With r2SCAN meta-GGA, we obtain for the WO3(21-30) surface in P6 (remark: may be polar) a surface energy per unit area of 1.06 J/m². Calculations on Mg9Cu2Al3Si7 in P-6 with r2SCAN meta-GGA yield a minimum copper–silicon bond distance d_min of 2.34 Å, a minimum aluminum–silicon bond distance d_min of 2.52 Å and a minimum magnesium–silicon bond distance d_min of 2.66 Å. With r2SCAN meta-GGA, we obtain for BaIn3Ga in I4mm a zz component of the Ba electric-field-gradient tensor in its principal axis system of 3.26 ×10²¹ V/m², an asymmetry parameter of the electric field gradient at Ba of 0.00, an unsigned quadrupole coupling constant (QCC) of Ba of 18.6 MHz, a frequency of the uppermost Ba NQR line of 9.30 MHz, a zz component of the Ga electric-field-gradient tensor in its principal axis system of -1.20 ×10²¹ V/m² and an asymmetry parameter of the electric field gradient at Ga of 0.00. Calculations on Ca6CuSb2 in P-62m with r2SCAN+rVV10 yield an elastic stiffness C11 of 71.0 GPa, an elastic stiffness C12 of 22.9 GPa, an elastic stiffness C13 of 22.0 GPa, an elastic stiffness C33 of 62.8 GPa and an elastic stiffness C44 of 29.0 GPa. Calculations on orthorhombic GeSe(100) covered by monoclinic Pt6Si5(001) with r2SCAN+rVV10 yield a minimum atom–atom distance between film and substrate of 2.47 Å and an interfacial dipole of 0.981 eV. With SevenNet-l3i5 (machine-learned potential), we obtain for ordered Ta0.25Nb1.75Mo in I4/mmm a polycrystalline shear wave velocity of 1.468 km s⁻¹ and a Debye characteristic temperature from elastic data of 192.0 K. Calculations on V4O3F9 in C2 with r2SCAN+U shifted to the HSE06 gap yield a RI (long-wavelength limit) of 2.03, an ε_inf of 4.13, a refractive index n (λ = 589 nm) of 1.95, a birefringence in the long-wavelength limit of 0.249, a birefringence Δn at 589 nm of 0.780 and a direct absorption edge (α = 1 μm⁻¹) of 2.03 eV. Calculations on Ba3Ti4Ta4O21 in C2/c with r2SCAN meta-GGA yield an elastic stiffness C44 of 78.5 GPa, an elastic stiffness C55 of 78.2 GPa, an elastic stiffness C66 of 95.0 GPa, an elastic stiffness C15 of 2.6 GPa, an elastic stiffness C25 of 2.2 GPa and an elastic stiffness C35 of 3.7 GPa. With r2SCAN meta-GGA, we obtain for LaFe2Al10 in Cmcm a hull distance of 8 meV atom⁻¹, an energy of cohesion of 4.07 eV atom⁻¹ and a mass density of 4.17 g cm⁻³. With r2SCAN meta-GGA, we obtain for MgTiCu4Zn2 in P4/mmm a D(E_F) of 0.42 per eV per atom. With r2SCAN meta-GGA, we obtain for ZrZn16 in Cmcm a D(E_F) of 0.22 per eV per atom. With r2SCAN meta-GGA, we obtain for Y2CoNi in Amm2 a zz component of the Co electric-field-gradient tensor in its principal axis system of -2.54 ×10²¹ V/m², an asymmetry parameter of the electric field gradient at Co of 0.34, an unsigned quadrupole coupling constant (QCC) of Co of 25.8 MHz, a frequency of the uppermost Co NQR line of 5.47 MHz, a zz component of the Ni electric-field-gradient tensor in its principal axis system of -2.48 ×10²¹ V/m² and an asymmetry parameter of the electric field gradient at Ni of 0.90. Calculations on O incorporated on the S sublattice in 2H-WS2 in P63/mmc (Δμ at the growth limit of lowest defect ΔH_f) with r2SCAN+rVV10 with HSE06 band edges yield a formation energy with the Fermi level at midgap of 0.46 eV. With r2SCAN meta-GGA, we obtain for Sr4Au in Pm-3m a heat of formation of -0.35 eV atom⁻¹. Calculations on SrNi3Sn2 in C2/m with r2SCAN meta-GGA yield a real permittivity ε′ at 633 nm of -3.0 and an ε″(633 nm) of 9.5. Calculations on AgInGa2Cl8 in P-3 with r2SCAN + SOC yield a bandgap (r2SCAN, SOC included) of 3.65 eV. Calculations on La2ZnP4 in P-4m2 with r2SCAN meta-GGA yield an avg. Bader vol. (La) of 20.7 Å^3, an avg. Bader vol. (Zn) of 13.9 Å^3 and an avg. Bader vol. (P) of 24.3 Å^3. Calculations on ThIr2Zn2 in P4/mmm with r2SCAN meta-GGA yield an avg. Bader vol. (Th) of 20.8 Å^3, an avg. Bader vol. (Ir) of 22.2 Å^3 and an avg. Bader vol. (Zn) of 13.5 Å^3. Calculations on Fr5BrF4 in C2/m with r2SCAN+rVV10 yield a Br 4p orbital occupancy per atom of 5.8, a band center ε_4p − E_VBM of occupied Br states of -0.36 eV, a F 2p orbital occupancy per atom of 5.8 and a band center ε_2p − E_VBM of occupied F states of -1.21 eV. With PET-MAD-S 1.6 (machine-learned potential), we obtain for Cd2HgZnTe4 in P-4m2 an average volume per atom of 33.5 Å³/atom. With AM05, we obtain for Ba3W2O9 in R-3m (under an applied pressure of 6 GPa) a calculated band-gap energy of 2.84 eV. Calculations on a pair made of Mg incorporated on the Ti sublattice and Nb incorporated on the Ti sublattice in rutile (TiO2) with HSE06 hybrid DFT (remark: sensitive to the host's soft mode; the host may rearrange around Mg_Ti–Nb_Ti(+1)) yield a μ_spin(q = +1) of 0 μ_B. Calculations on beta-BaV2(P2O7)2 with r2SCAN+U yield a net spin moment of 0.19 μB per atom. With r2SCAN+rVV10, we obtain for Tl2Ce2MnS6 in C2/m a hole mass along an axis tilted 12° from [101] of 2.3 m0, a hole effective mass along the b axis of 3.6 m0 and a hole mass along an axis tilted 19° from [10−1] of 11 m0. With r2SCAN meta-GGA, we obtain for ordered Ba0.75Ca0.25Mg in P4/mmm a real permittivity ε′ at 633 nm of -3.3 and an ε″(633 nm) of 13. With r2SCAN meta-GGA, we obtain for Ti3GaAl2 in Cmmm an unscreened plasma frequency of 4.62 eV, an rms electron group velocity at E_F of 4.26 ×10⁵ m/s, a ρλ of 10.2 ×10⁻¹⁶ Ω m², a smallest intraband plasma frequency of 4.00 eV, a maximum plasma frequency of 4.93 eV and a product of resistivity and electron mean free path along the most favourable axis of 9.04 ×10⁻¹⁶ Ω m². Calculations on the (20-1) surface of SrVSe3 in P21 with r2SCAN meta-GGA (remark: perhaps lowered by a distortion) yield a surface energy per unit area of 0.29 J/m². Calculations on Cs2Mn3Te4 in Ibam with HSE06 hybrid DFT yield a calculated minimum direct energy gap of 2.89 eV and a calculated band gap with SOC of 2.69 eV. Calculations on the HoAgPb(0001) surface in P63mc (terminated by a half-occupied layer of Ho over Pb) with r2SCAN meta-GGA yield an E_vac − E_F of 2.97 eV. Calculations on BiNbO4 in C2/c with r2SCAN shifted to the HSE06 gap yield a refractive index for 589 nm light polarised at an angle of 49° to the a-axis of 2.38, a refractive index n along [010] at λ = 589 nm of 2.41 and a refractive index at 38° from [001] at a wavelength of 589 nm of 2.61. With DFT (PBEsol), we obtain for Al incorporated on the Hg sublattice in CuHgF5 in C2/m (1 in every 4 substituted) a substitutional energy of -8.27 eV. Calculations on hexagonal MoTe2(0001) covered by cubic Cs2SnCl6(111) with r2SCAN+rVV10 yield an ideal work of separation (W_sep) of 0.276 J/m², a minimum atom–atom distance between film and substrate of 3.95 Å and an interfacial dipole of -0.268 eV.